When HfRu₂Cu (P4/mmm) (P = 8 GPa) is calculated with PBEsol+DMFT, the electronic heat capacity coefficient γ is 13.628 mJ/(mol K²).